When AlB2-type MnB2 is calculated with r²SCAN, the mean on-site interatomic force constant (IFC) for Mn is 157 N/m and the mean on-site interatomic force constant (IFC) for B is 278 N/m.
When rock-salt LiCl (Fm-3m) is calculated with r²SCAN, the mean on-site interatomic force constant (IFC) for Li is 25 N/m and the mean on-site interatomic force constant (IFC) for Cl is 51 N/m.
When Cu2ZnSnSe4 (I-42m) is calculated with r²SCAN, the mean on-site interatomic force constant (IFC) for Cu is 63 N/m, the mean on-site interatomic force constant (IFC) for Zn is 88 N/m, the mean on-site interatomic force constant (IFC) for Sn is 169 N/m and the mean on-site interatomic force constant (IFC) for Se is 130 N/m.
When CoAl2O4 spinel is calculated with r2SCAN+U, the mean on-site interatomic force constant (IFC) for Co is 229 N/m, the mean on-site interatomic force constant (IFC) for Al is 326 N/m and the mean on-site interatomic force constant (IFC) for O is 277 N/m.
When the lanthanum iridium oxide LaIr2O6 (P-31m) is calculated with r²SCAN, the mean on-site interatomic force constant (IFC) for La is 108 N/m, the mean on-site interatomic force constant (IFC) for Ir is 618 N/m and the mean on-site interatomic force constant (IFC) for O is 198 N/m.
When orthorhombic YCrO3 is calculated with r2SCAN+U, the mean on-site interatomic force constant (IFC) for Y is 223 N/m, the mean on-site interatomic force constant (IFC) for Cr is 376 N/m and the mean on-site interatomic force constant (IFC) for O is 208 N/m.
We ran r²SCAN on the manganese tungsten selenide Mn2WSe4 (P1) and found that its mean on-site interatomic force constant (IFC) for Mn is 134 N/m, its mean on-site interatomic force constant (IFC) for W is 244 N/m and its mean on-site interatomic force constant (IFC) for Se is 124 N/m.
We ran r²SCAN on Cu4(NH3)(CN2)2 (P63mc) and found that its mean on-site interatomic force constant (IFC) for Cu is 142 N/m, its mean on-site interatomic force constant (IFC) for C is 863 N/m, its mean on-site interatomic force constant (IFC) for N is 589 N/m and its mean on-site interatomic force constant (IFC) for H is 268 N/m.
We ran r²SCAN on CsNa2Be6(BO3)5 (C2) and found that its mean on-site interatomic force constant (IFC) for Cs is 22 N/m, its mean on-site interatomic force constant (IFC) for Na is 48 N/m, its mean on-site interatomic force constant (IFC) for Be is 283 N/m, its mean on-site interatomic force constant (IFC) for B is 668 N/m and its mean on-site interatomic force constant (IFC) for O is 394 N/m.
We ran r2SCAN+U+rVV10 on the potassium manganese chloride K2Mn3Cl8 (C2/m) and found that its mean on-site interatomic force constant (IFC) for K is 37 N/m, its mean on-site interatomic force constant (IFC) for Mn is 88 N/m and its mean on-site interatomic force constant (IFC) for Cl is 61 N/m.
When Co2(SeO3)F2 (Pnma) is calculated with r2SCAN+U, the mean on-site interatomic force constant (IFC) for Co is 179 N/m, the mean on-site interatomic force constant (IFC) for Se is 536 N/m, the mean on-site interatomic force constant (IFC) for O is 236 N/m and the mean on-site interatomic force constant (IFC) for F is 101 N/m.
When the silver scandium oxide AgScO2 (P63/mmc) is calculated with r²SCAN, the mean on-site interatomic force constant (IFC) for Ag is 129 N/m, the mean on-site interatomic force constant (IFC) for Sc is 238 N/m and the mean on-site interatomic force constant (IFC) for O is 192 N/m.
We ran r2SCAN+U on Sr2MnUO6 (P21/c) and found that its mean on-site interatomic force constant (IFC) for Sr is 105 N/m, its mean on-site interatomic force constant (IFC) for Mn is 129 N/m, its mean on-site interatomic force constant (IFC) for U is 672 N/m and its mean on-site interatomic force constant (IFC) for O is 140 N/m.
We ran r²SCAN on wurtzite BN and found that its mean on-site interatomic force constant (IFC) for B is 525 N/m and its mean on-site interatomic force constant (IFC) for N is 610 N/m.
We ran r2SCAN+rVV10 on Th(NO3)2(OH)2·2H2O (C2/c) and found that its mean on-site interatomic force constant (IFC) for Th is 314 N/m, its mean on-site interatomic force constant (IFC) for N is 953 N/m, its mean on-site interatomic force constant (IFC) for H is 270 N/m and its mean on-site interatomic force constant (IFC) for O is 423 N/m.
We ran r2SCAN+U on MgFeCrO4 (P4122) and found that its mean on-site interatomic force constant (IFC) for Mg is 193 N/m, its mean on-site interatomic force constant (IFC) for Fe is 302 N/m, its mean on-site interatomic force constant (IFC) for Cr is 378 N/m and its mean on-site interatomic force constant (IFC) for O is 227 N/m.